Simulation summary

1. Zn$_6$Mn in Cmmm, No. 65: PBEsol (remark: another spin order may be lower) magnetic moment 2.61 μB per formula unit